According to HSE, Zr3Cu2 (space group I4/mmm) has a volume of the unit cell of 186.5 Å³ and a number of atoms in the cell of 10.

According to PET-OMAD-S (machine-learned potential), Hf2Ta7C6 (space group P1) has a unit cell volume of 193.3 Å³, a number of atoms in the cell of 15 and a volume per atom of 12.88 Å³.